Calculated properties

* orthorhombic B$_{4}$TiZr (space group No. 71): r2SCAN DOS near E$_{F}$ (about ±0.2 eV) 0.113 states/eV per atom, ħω_p (directional average) 4.074 eV, orientationally averaged ρλ figure of merit 22.86 10⁻¹⁶ Ω m²
* Ti2Pt2Ag2InAl (space group P-4m2): PBEsol DOS near E$_{F}$ (about ±0.2 eV) 0.478 states/eV per atom, G$_{H}$ 37.43 GPa, Hill-averaged Young's modulus 104.2 GPa, elastic tensor component C$_{11}$ 237.8 GPa, elastic tensor component C$_{12}$ 88.33 GPa, elastic tensor component C$_{13}$ 153.4 GPa
* cubic PuRh$_{3}$ (space group No. 221): HSE06 DOS near E$_{F}$ (about ±0.2 eV) 1.594 states/eV per atom, average v$_{F}$ 2.819 10⁵ m/s
* orthorhombic Ru$_{3}$Si$_{3}$WZr$_{2}$ (space group No. 38), (001) biaxial strain, ε = +1.5%: SG4 DOS near E$_{F}$ (about ±0.2 eV) 0.602 states/eV per atom, total energy per atom referenced to zero strain 7.507 meV per atom, mean in-plane normal stress in the tension-positive convention 5.165 GPa
* orthorhombic AlAu$_{2}$Cu (space group No. 65), at the lattice parameters of Pd$_{2}$CuAl: LDA DOS near E$_{F}$ (about ±0.2 eV) 0.253 states/eV per atom, average v$_{F}$ 10.93 10⁵ m/s
* ZnInSn (space group P4/nmm): r2SCAN-L DOS near E$_{F}$ (about ±0.2 eV) 0.408 states/eV per atom
* V4Re3 (space group R-3m): r2SCAN DOS near E$_{F}$ (about ±0.2 eV) 0.439 states/eV per atom
* W2AlSi3 (space group P4mm): HSE03 DOS near E$_{F}$ (about ±0.2 eV) 0.294 states/eV per atom